Computed values

When Fr2ZnF6 in Fm-3m is calculated with r2SCAN, the distance to the next valence band of its spin is 0.00 eV.
We ran r2SCAN+rVV10 on ordered AlSb₀.₇₅As₀.₂₅ in P4̄3m, #215 (at 300 K) and found that its frequency below which heat is carried (50%) is 52 cm-1 and its frequency below which heat is carried (90%) is 97 cm-1.